DFT results

CaLaPt4 in C2/m by r2SCAN+SOC → density of states within about 0.4 eV of the Fermi energy 0.559 states/eV per atom
FeGe2 in I4/mcm, Zn substituting for Fe, 1 in 8 by HISS (remark: doubtful: the cell isn't fully relaxed) → density of states within about 0.4 eV of the Fermi energy 0.284 states/eV per atom, degree of spin polarisation around EF 8.85 %, cell spin magnetic moment 17.13 μB, largest single-site spin moment (m_max) 3.137 μB
Ni2ZnAl2 in P-3m1, neutral Al vacancy, 30-atom cell by r²SCAN → density of states within about 0.4 eV of the Fermi energy 0.451 states/eV per atom
Ge9Si2C in P3m1, #156 by HSE06 → density of states within about 0.4 eV of the Fermi energy 0.051 states/eV per atom
In7AlSb8 in Pmm2, #25 by r2SCAN-L (remark: doubtful) → density of states within about 0.4 eV of the Fermi energy 0.433 states/eV per atom
In6N3PAs2 in P31m, #157, at 4 GPa by OFR2 → density of states within about 0.4 eV of the Fermi energy 0.138 states/eV per atom
Ta6PdPt in Pm-3 by HSE06 (remark: doubtful: the average over energy may be far from the value at the Fermi level itself, and can even change the other way) → density of states within about 0.4 eV of the Fermi energy 0.717 states/eV per atom
CoSnPb in P4/mbm, 1 + 1 superlattice by HSE06 → density of states within about 0.4 eV of the Fermi energy 0.426 states/eV per atom